Simulation summary

CoSiY (space group Pnma) / r2SCAN / resistivity times mean free path along worst axis 32.3 ×10⁻¹⁶ Ω m²
N$_3$RuSr$_3$ (space group P6$_3$/m) / r2SCAN / resistivity times mean free path along worst axis 328 ×10⁻¹⁶ Ω m²
CuAg8 (space group P-31m) / r2SCAN / resistivity times mean free path along worst axis 9.99 ×10⁻¹⁶ Ω m²
Mg3Cu2 (space group P4/mbm) / r2SCAN / resistivity times mean free path along worst axis 14.5 ×10⁻¹⁶ Ω m²
Ca$_3$Rh$_2$Sn$_7$ (space group Cmmm) / r2SCAN / resistivity times mean free path along worst axis 42.4 ×10⁻¹⁶ Ω m²
Ba$_2$PtSn$_6$ (space group P-3m1) / r2SCAN / resistivity times mean free path along worst axis 29.2 ×10⁻¹⁶ Ω m²
MgRu$_4$Sn$_3$ (space group I4/mmm) / r2SCAN / resistivity times mean free path along worst axis 14.9 ×10⁻¹⁶ Ω m²
Ta$_7$Te$_{12}$ (space group C2/m) / r2SCAN+rVV10 / resistivity times mean free path along worst axis 146 ×10⁻¹⁶ Ω m² / spin polarisation of current 26 %
C40 Si$_2$Ta (space group P6$_2$22) / r2SCAN / resistivity times mean free path along worst axis 20.3 ×10⁻¹⁶ Ω m²
Au$_2$RhSr$_3$ (space group Pnma) / r2SCAN / resistivity times mean free path along worst axis 44.2 ×10⁻¹⁶ Ω m²
F$_6$O$_2$Pt (space group R-3) / r2SCAN+rVV10 / resistivity times mean free path along worst axis 330 ×10⁻¹⁶ Ω m² / spin polarisation of current 100 %
Fe$_3$Ge$_2$Mn$_3$ (space group P-6m2) / r2SCAN / resistivity times mean free path along worst axis 22.3 ×10⁻¹⁶ Ω m² / spin polarisation of current 34 %